Calculated properties

PtRhS4 (#12)
functional: r2SCAN+rVV10
absorptive part of the interband relative permittivity at 0.5 eV: 6.2
absorptive part of the interband relative permittivity at 0.75 eV: 12
absorptive part of the interband relative permittivity at 1 eV: 21
absorptive part of the interband relative permittivity at 1.25 eV: 19
absorptive part of the interband relative permittivity at 1.5 eV: 13
absorptive part of the interband relative permittivity at 2 eV: 13

B3N3H6Cl6 (#62)
functional: r2SCAN+rVV10
theoretical bandgap: 6.45 eV

Cu2TaF8 (#164)
functional: r2SCAN+U
total magnetic moment per atom: 0.09 μB/atom

Co2Ir3 (#166), (0001)-oriented surface
functional: DFT (r2SCAN)
meta-GGA (r2SCAN) adsorption energy for *F: 0.51 eV

V10AgAu (#12)
functional: DFT (r2SCAN)
θD from elastic constants: 396.9 K

IrCuIn2 (#38)
functional: DFT (r2SCAN)
resistivity–mean free path product along the worst axis: 23.3 ×10⁻¹⁶ Ω m²

In0.0625Al0.6875Ga0.25Sb/MgSe1−xTex (x = 0.625) heterojunction, coherently strained to (110)-oriented GaSb
functional: HSE06+SOC
remark: this method failed a lab check: barrier for electrons
ΔEc (MgSe0.375Te0.625 relative to In0.0625Al0.6875Ga0.25Sb): -0.016 eV

Ba8PdZn2 (#12)
functional: r2SCAN+rVV10
resistivity–mean free path product along the worst axis: 79.0 ×10⁻¹⁶ Ω m²
charge-current spin polarization Pj: 6 %

C12H8O4Pb (#15)
functional: r2SCAN+rVV10
CBM effective mass: 1.20 mₑ

LaYO3(100)/PtP2(110) junction
functional: r2SCAN+rVV10 with HSE06 band edges
ΔEv (LaYO3 relative to PtP2): -2.11 eV
ΔEc (LaYO3 relative to PtP2): 2.48 eV

CeCoIn5 (P4/mmm)
functional: r2SCAN+D4
c33: 132 GPa
c44: 39.9 GPa
c66: 45.5 GPa

Ti3Nb13 (Amm2)
functional: DFT (r2SCAN)
density of states at the Fermi energy: 1.50 per eV per atom